DFT results

GeSi3S8 (P-4), temperature: 300 | Boltzmann equation in r2SCAN+rVV10 | mean lattice thermal conductivity in r2SCAN with dispersion forces at 300 K 9 W/(m K) | lattice thermal conductivity in its worst direction at 300 K by the Boltzmann equation in r2SCAN 8.22 W/(m K) | ratio of the best direction's lattice thermal conductivity to the worst's at 300 K by the Boltzmann equation in r2SCAN 1.27 | mean width of the phonons, as a share of their frequency, at 300 K by the Boltzmann equation in r2SCAN 0.60 % | share of the lattice thermal conductivity that is tunnelling between modes at 300 K by the Boltzmann equation in r2SCAN 1.00 %
Ga2GeMnN4 (I-42m), temperature: 300 | Boltzmann equation in r2SCAN+rVV10 (remark: without scattering by spins) | mean lattice thermal conductivity in r2SCAN with dispersion forces at 300 K 91.8 W/(m K) | lattice thermal conductivity in its worst direction at 300 K by the Boltzmann equation in r2SCAN 89.92 W/(m K) | ratio of the best direction's lattice thermal conductivity to the worst's at 300 K by the Boltzmann equation in r2SCAN 1.06
AsGaSZn (R3m), temperature: 300 | Boltzmann equation in r2SCAN+rVV10 | mean lattice thermal conductivity in r2SCAN with dispersion forces at 300 K 21.4 W/(m K) | lattice thermal conductivity in its worst direction at 300 K by the Boltzmann equation in r2SCAN 18.80 W/(m K) | ratio of the best direction's lattice thermal conductivity to the worst's at 300 K by the Boltzmann equation in r2SCAN 1.21 | mean width of the phonons, as a share of their frequency, at 300 K by the Boltzmann equation in r2SCAN 1.48 % | share of the lattice thermal conductivity that is tunnelling between modes at 300 K by the Boltzmann equation in r2SCAN 1.49 %